DFT results

Rb<sub>3</sub>Cr<sub>2</sub>NpSe<sub>6</sub> [C2/m, #12] by r2SCAN+rVV10 → electrons per atom (filled shells, Rb 4p) 6.0, band centre from the valence band top (filled shells, Rb 4p) -12.11 eV, electrons per atom (filled shells, Cr 3d) 4.7, band centre from the valence band top (filled shells, Cr 3d) -2.63 eV, electrons per atom (filled shells, Np 6d) 2.0, electrons per atom (filled shells, Np 5f) 4.2
YAg2ScS4 [P2/m] by r2SCAN → electrons per atom (filled shells, Ag 4d) 9.9, band centre from the valence band top (filled shells, Ag 4d) -2.96 eV, electrons per atom (filled shells, Y 4d) 1.8, electrons per atom (filled shells, Sc 3d) 1.6, electrons per atom (filled shells, S 3p) 4.9, band centre from the valence band top (filled shells, S 3p) -2.79 eV
Mg<sub>3</sub>BiSb [P3m1, #156] by r2SCAN+rVV10 → electrons per atom (filled shells, Bi 6s) 1.9, band centre from the valence band top (filled shells, Bi 6s) -10.96 eV, electrons per atom (filled shells, Bi 6p) 4.9, band centre from the valence band top (filled shells, Bi 6p) -2.37 eV, electrons per atom (filled shells, Sb 5s) 1.8, band centre from the valence band top (filled shells, Sb 5s) -9.54 eV
NpCo<sub>2</sub> [R3m, #160] by r2SCAN → electrons per atom (filled shells, Np 6d) 2.9, band centre from the Fermi level (filled shells, Np 6d) -2.93 eV, electrons per atom (filled shells, Np 5f) 4.1, band centre from the Fermi level (filled shells, Np 5f) -0.99 eV, electrons per atom (filled shells, Co 3d) 7.7, band centre from the Fermi level (filled shells, Co 3d) -2.45 eV
CaMg<sub>4</sub>In<sub>2</sub> [P4<sub>2</sub>/mnm, #136] by r2SCAN → electrons per atom (filled shells, In 5s) 1.6, band centre from the Fermi level (filled shells, In 5s) -5.75 eV, electrons per atom (filled shells, In 5p) 3.8, band centre from the Fermi level (filled shells, In 5p) -1.96 eV
PdCu2Au9 [P4/mmm] by r2SCAN → electrons per atom (filled shells, Pd 4d) 9.5, band centre from the Fermi level (filled shells, Pd 4d) -2.12 eV, electrons per atom (filled shells, Cu 3d) 9.8, band centre from the Fermi level (filled shells, Cu 3d) -2.25 eV, electrons per atom (filled shells, Au 5d) 9.8, band centre from the Fermi level (filled shells, Au 5d) -4.43 eV
NaLaSe<sub>4</sub> [P4/nbm, #125] by r2SCAN+rVV10 → electrons per atom (filled shells, La 5d) 1.9, electrons per atom (filled shells, La 4f) 0.2, band centre from the valence band top (filled shells, La 4f) -1.79 eV, electrons per atom (filled shells, Se 4p) 4.4, band centre from the valence band top (filled shells, Se 4p) -2.88 eV
Sr<sub>3</sub>Cd<sub>8</sub>Ge<sub>4</sub> [I4/mmm, #139] by r2SCAN → electrons per atom (filled shells, Cd 4d) 10, band centre from the Fermi level (filled shells, Cd 4d) -9.30 eV, electrons per atom (filled shells, Ge 4s) 1.7, band centre from the Fermi level (filled shells, Ge 4s) -8.58 eV, electrons per atom (filled shells, Ge 4p) 4.0, band centre from the Fermi level (filled shells, Ge 4p) -2.52 eV
La<sub>2</sub>HTe<sub>2</sub>F [P-6m2, #187] by r2SCAN → electrons per atom (filled shells, La 5d) 1.7, band centre from the valence band top (filled shells, La 5d) -2.40 eV, electrons per atom (filled shells, La 4f) 0.2, band centre from the valence band top (filled shells, La 4f) -1.52 eV, electrons per atom (filled shells, H 1s) 1.2, band centre from the valence band top (filled shells, H 1s) -2.02 eV
Y5In4Ga [P4/mmm] by r2SCAN → electrons per atom (filled shells, Ga 4s) 1.2, band centre from the Fermi level (filled shells, Ga 4s) -6.56 eV, electrons per atom (filled shells, Ga 4p) 2.2, band centre from the Fermi level (filled shells, Ga 4p) -2.23 eV
Mo<sub>2</sub>Cr<sub>4</sub>Zn<sub>3</sub>C<sub>3</sub> [C2/c, #15] by r2SCAN → electrons per atom (filled shells, Mo 4d) 5.2, band centre from the Fermi level (filled shells, Mo 4d) -3.17 eV, electrons per atom (filled shells, Cr 3d) 5.2, band centre from the Fermi level (filled shells, Cr 3d) -2.56 eV, electrons per atom (filled shells, Zn 3d) 9.9, band centre from the Fermi level (filled shells, Zn 3d) -7.30 eV
LaMg<sub>3</sub>Pt<sub>2</sub> [Immm, #71] by r2SCAN → electrons per atom (filled shells, La 5d) 2.5, band centre from the Fermi level (filled shells, La 5d) -2.58 eV, electrons per atom (filled shells, La 4f) 0.2, band centre from the Fermi level (filled shells, La 4f) -2.26 eV, electrons per atom (filled shells, Pt 5d) 9.3, band centre from the Fermi level (filled shells, Pt 5d) -3.37 eV